Computed values

Compound  Symmetry  Case  Theory  Remark  Result
strontium scandium gallium sulfide Sr2ScGaS5  No. 36  Sr monovacancy (V_Sr), Wyckoff site 4a, (x, y, z) = (0, 0.12, 0), atomic chemical potentials minimizing the defect formation energy  r2SCAN with HSE06 band edges  further charges may be stable  formation energy with Fermi level at valence band top (charge +1) 1.74 eV; formation energy with Fermi level at valence band top (charge 0) 2.18 eV; formation energy with Fermi level at valence band top (charge -2) 4.16 eV
AuAlSnSe4  I-4  -  DFT-PBEsol  -  calculated smallest direct gap 0.473 eV
Li2TeI6  -  Se substituting for Te (Se_Te) in a sheet, substitution level 1/7  DFT-HSE06  -  calculated widest gap near the Fermi level 2.577 eV; calculated gap between filled and empty levels 2.577 eV
barium calcium tin fluoride BaCaSnF8  No. 8  -  MS1  -  volume 16.4 Å³/atom
Ta4Co5As5  I-4  -  DFT-r2SCAN  -  mean electron effective mass 1.70 m_e
Ti-Nb-Zn compound TiNbZn4  No. 216  -  DFT-PBEsol  -  lowest optical phonon at the zone centre (negative if imaginary) 88.82 cm⁻¹
strontium ruthenium oxide SrRu2O6  No. 162  (10-10) in-plane biaxial strain of -0.8%  DFT-PBEsol  -  lowest optical phonon at the zone centre (negative if imaginary) 102.8 cm⁻¹
cadmium zinc selenide Cd2ZnSe3  No. 36  -  DFT-r2SCAN  -  bulk modulus 55 GPa
niobium molybdenum oxide Nb2MoO8  No. 1  O self-interstitial (O_i), under the most favorable growth conditions for the defect  r2SCAN with HSE06 band edges  -  formation energy with Fermi level at valence band top (charge +4) -1.89 eV; formation energy with Fermi level at valence band top (charge +3) -1.85 eV; formation energy with Fermi level at valence band top (charge +1) 0.25 eV; formation energy with Fermi level at valence band top (charge 0) 2.19 eV; formation energy with Fermi level at valence band top (charge -1) 4.68 eV; formation energy with Fermi level at valence band top (charge -2) 6.33 eV
Ir-Ta-Al compound Ir2TaAl  No. 123  -  DFT-r2SCAN  -  field gradient's asymmetry (Ta) 0.00; field gradient Vzz (Al) -0.20 ×10²¹ V/m²; field gradient's asymmetry (Al) 0.00
Ca2AlRhO5  Cmc21  -  DFT-r2SCAN  -  highest polar longitudinal frequency 803 cm-1
amorphous Ta0.78Ni0.22  -  -  DFT-r2SCAN  a learned potential made the glass; some cells are partly ordered  Kubo-Greenwood resistivity at 300 K 152 μΩ cm
Sc-Mn-Sn compound ScMn2Sn2  No. 139  -  DFT-r2SCAN  -  site moments (Sc) -0.08 μB; site moments (Mn) 3.92 μB; site moments (Sn) -0.08 μB
indium sulfide InS  No. 166  -3% (0001) biaxial strain, out-of-plane dimension fixed  rev-vdW-DF2  -  lowest optical phonon at the zone centre (negative if imaginary) 45.59 cm⁻¹
YZnAsO  P4/nmm  -  r2SCAN shifted to the HSE06 gap  -  refractive index at 589 nm (across c) 3.51; refractive index at 589 nm (along c) 3.16
RbYb(SO4)2  P2/c  -  DFT-r2SCAN  -  field gradient Vzz (Rb) 2.79 ×10²¹ V/m²; field gradient's asymmetry (Rb) 0.72; quadrupole coupling size (Rb) 9.01 MHz; highest NQR line (Rb) 4.88 MHz; field gradient Vzz (S) -2.85 ×10²¹ V/m²; field gradient's asymmetry (S) 0.92